{"formula": "Cu3VO6", "sg": "P-1", "xc": "HSE", "mean atomic volume [Å³/atom]": 11.4}
{"formula": "YRuGa4", "sg": "P21/m", "xc": "r²SCAN", "occupation n_4d per Y atom": 2.2, "occupied Y 4d band center relative to the Fermi level [eV]": -2.59, "occupation n_4d per Ru atom": 7.5, "occupied Ru 4d band center relative to the Fermi level [eV]": -2.25, "occupation n_4s per Ga atom": 1.1, "occupied Ga 4s band center relative to the Fermi level [eV]": -6.48}
{"formula": "SnAu2F8", "sg": "P-1", "xc": "SevenNet-l3i5+D3(BJ) (machine-learned potential)", "ΔEf [eV per atom]": -1.57}
{"formula": "MgZnS2", "sg": "Pna21", "case": "temperature: 300, mass of: Zn, mass: 24.3", "xc": "Boltzmann equation in the hybrid HSE06, with Zn's mass set to 24.3", "κC/(κP + κC) at room temperature (phonon BTE, HSE06, mass substitution on one element) [%]": 1.38, "HSE06-BTE ratio of four-phonon to total scattering for heat-conducting modes at room temperature, with the mass of one atomic species altered [%]": 13.2, "Λ50% of κL accumulation (300 K, BTE, HSE06, one element's mass changed) [nm]": 94.1, "κ_lat(300 K) along the a axis from the BTE with HSE06 force constants and mass substitution on one element [W m-1 K-1]": 27.02, "κph,b (300 K, HSE06 BTE, modified mass for one atomic species) [W m-1 K-1]": 27.19, "c-axis κL at room temperature (HSE06, phonon BTE, one element's mass modified) [W m-1 K-1]": 26.08}